In2EuAs2 (space group P6_3/mmc)
functional: r2SCANh
spin moment of Eu: 6.92 μB

K2EuGeSe5 (space group P21/c)
functional: DFT-PBE
remark: it relaxed far from the starting structure
spin moment of Eu: 6.73 μB